Simulation summary

r2SCAN meta-GGA run on LaNiIn [P-62m] finished: vibrational entropy (50 K) = 21.3 J/(mol K), vibrational entropy (100 K) = 57.3 J/(mol K), vibrational entropy (200 K) = 104.1 J/(mol K), vibrational entropy (298 K) = 132.9 J/(mol K), vibrational entropy (600 K) = 184.5 J/(mol K), vibrational entropy (1000 K) = 222.6 J/(mol K)
r²SCAN+rVV10 run on Mn(C4H4N2)2(SeCN)2 [C2/m] finished: vibrational entropy (50 K) = 68 J/(mol K), vibrational entropy (100 K) = 157 J/(mol K), vibrational entropy (200 K) = 297 J/(mol K), vibrational entropy (298 K) = 405 J/(mol K), vibrational entropy (600 K) = 672 J/(mol K), vibrational entropy (1000 K) = 929 J/(mol K)
r2SCAN meta-GGA run on WAl12 [Im-3] finished: vibrational entropy (50 K) = 12 J/(mol K), vibrational entropy (100 K) = 70 J/(mol K), vibrational entropy (200 K) = 211 J/(mol K), vibrational entropy (298 K) = 320 J/(mol K), vibrational entropy (600 K) = 533 J/(mol K), vibrational entropy (1000 K) = 697 J/(mol K)
r2SCAN meta-GGA run on Sr2Bi2Ti2OF2 [I4/mmm] finished: vibrational entropy (50 K) = 35.1 J/(mol K), vibrational entropy (100 K) = 102.6 J/(mol K), vibrational entropy (200 K) = 214.2 J/(mol K), vibrational entropy (298 K) = 293.4 J/(mol K), vibrational entropy (600 K) = 442.8 J/(mol K), vibrational entropy (1000 K) = 556.2 J/(mol K)
r2SCAN meta-GGA run on B2AsP [I-42d] finished: vibrational entropy (50 K) = 1.2 J/(mol K), vibrational entropy (100 K) = 8.0 J/(mol K), vibrational entropy (200 K) = 28.8 J/(mol K), vibrational entropy (298 K) = 50.0 J/(mol K), vibrational entropy (600 K) = 103.6 J/(mol K), vibrational entropy (1000 K) = 150.4 J/(mol K)
r²SCAN+rVV10 run on C14H10O6U [C2/m] finished: vibrational entropy (50 K) = 53 J/(mol K), vibrational entropy (100 K) = 127 J/(mol K), vibrational entropy (200 K) = 257 J/(mol K), vibrational entropy (298 K) = 366 J/(mol K), vibrational entropy (600 K) = 651 J/(mol K), vibrational entropy (1000 K) = 942 J/(mol K)
r²SCAN+rVV10 run on HgZn3Te4 [Pmn21] finished: vibrational entropy (50 K) = 68.8 J/(mol K), vibrational entropy (100 K) = 155.2 J/(mol K), vibrational entropy (200 K) = 275.2 J/(mol K), vibrational entropy (298 K) = 350.4 J/(mol K), vibrational entropy (600 K) = 488.0 J/(mol K), vibrational entropy (1000 K) = 588.8 J/(mol K)
r²SCAN+rVV10 run on HgGaSbTe [R3m] finished: vibrational entropy (50 K) = 43.6 J/(mol K), vibrational entropy (100 K) = 87.6 J/(mol K), vibrational entropy (200 K) = 147.6 J/(mol K), vibrational entropy (298 K) = 185.2 J/(mol K), vibrational entropy (600 K) = 254.0 J/(mol K), vibrational entropy (1000 K) = 304.4 J/(mol K)
r2SCAN meta-GGA run on Cu3Si (tricopper silicide) [Pmmn] finished: vibrational entropy (50 K) = 8.8 J/(mol K), vibrational entropy (100 K) = 36.4 J/(mol K), vibrational entropy (200 K) = 87.2 J/(mol K), vibrational entropy (298 K) = 122.8 J/(mol K), vibrational entropy (600 K) = 190.0 J/(mol K), vibrational entropy (1000 K) = 240.4 J/(mol K)
r2SCAN meta-GGA run on NdTeF [P4/nmm] finished: vibrational entropy (50 K) = 13.2 J/(mol K), vibrational entropy (100 K) = 40.2 J/(mol K), vibrational entropy (200 K) = 82.2 J/(mol K), vibrational entropy (298 K) = 109.8 J/(mol K), vibrational entropy (600 K) = 160.8 J/(mol K), vibrational entropy (1000 K) = 198.9 J/(mol K)
r2SCAN meta-GGA run on Cd2Nb2O7 (cadmium pyroniobate) [Ima2] finished: vibrational entropy (50 K) = 30 J/(mol K), vibrational entropy (100 K) = 86 J/(mol K), vibrational entropy (200 K) = 188 J/(mol K), vibrational entropy (298 K) = 268 J/(mol K), vibrational entropy (600 K) = 438 J/(mol K), vibrational entropy (1000 K) = 572 J/(mol K)
r²SCAN+rVV10 run on defect chalcopyrite zinc aluminum telluride (ZnAl2Te4) finished: vibrational entropy (50 K) = 44.1 J/(mol K), vibrational entropy (100 K) = 107.8 J/(mol K), vibrational entropy (200 K) = 201.6 J/(mol K), vibrational entropy (298 K) = 264.6 J/(mol K), vibrational entropy (600 K) = 382.9 J/(mol K), vibrational entropy (1000 K) = 471.1 J/(mol K)
r2SCAN meta-GGA run on Ag2BeSnS4 [I-42m] finished: vibrational entropy (50 K) = 48.8 J/(mol K), vibrational entropy (100 K) = 105.6 J/(mol K), vibrational entropy (200 K) = 197.6 J/(mol K), vibrational entropy (298 K) = 264.0 J/(mol K), vibrational entropy (600 K) = 395.2 J/(mol K), vibrational entropy (1000 K) = 495.2 J/(mol K)
r²SCAN+rVV10 run on Bi2In2Te5 [P-3m1] finished: vibrational entropy (50 K) = 108.9 J/(mol K), vibrational entropy (100 K) = 228.6 J/(mol K), vibrational entropy (200 K) = 373.5 J/(mol K), vibrational entropy (298 K) = 460.8 J/(mol K), vibrational entropy (600 K) = 616.5 J/(mol K), vibrational entropy (1000 K) = 730.8 J/(mol K)
r2SCAN meta-GGA run on huntite-type dysprosium aluminum borate (DyAl3(BO3)4) finished: vibrational entropy (50 K) = 10 J/(mol K), vibrational entropy (100 K) = 42 J/(mol K), vibrational entropy (200 K) = 138 J/(mol K), vibrational entropy (298 K) = 236 J/(mol K), vibrational entropy (600 K) = 484 J/(mol K), vibrational entropy (1000 K) = 710 J/(mol K)
r2SCAN meta-GGA run on MgZn2P2 [P-3m1] finished: vibrational entropy (50 K) = 13.5 J/(mol K), vibrational entropy (100 K) = 48.0 J/(mol K), vibrational entropy (200 K) = 109.5 J/(mol K), vibrational entropy (298 K) = 153.5 J/(mol K), vibrational entropy (600 K) = 237.0 J/(mol K), vibrational entropy (1000 K) = 300.0 J/(mol K)